compound, symmetry, theory, remark, magnetic moment per formula unit [μB]
monoclinic Cr2V4O13, P21/c, r2SCAN+U, -, 0.00
orthorhombic PbTiO2, Pca21, r2SCAN+U+rVV10, -, 0.00
Ho2O2S, P-3m1, r²SCAN, 4f moments left out, 0.00
tetragonal SrLaCo2O5, P4/mmm, HSE06, another spin order may be lower, 6.87
tetragonal RaBaPbO4, P4/mmm, r²SCAN, -, 0.00
cubic SrMgDySbO6, F-43m, GGA-PBE, another spin order may be lower, 5.14
Cu2ZnCl4, I-42m, r²SCAN, -, 0.00
trigonal TiReSSe3, P3m1, SCAN, another spin order may be lower, 0.67
monoclinic LiMn2O4, P2/m, r2SCAN+U, -, 0.00
monoclinic Zr2GeO6, C2, r²SCAN, -, 0.00
cubic Ca3SiO, Pm-3m, r2SCAN+rVV10, -, 0.00
orthorhombic Fe2CoPt3Ni2, Pmm2, rSCAN, another spin order may be lower, 11.19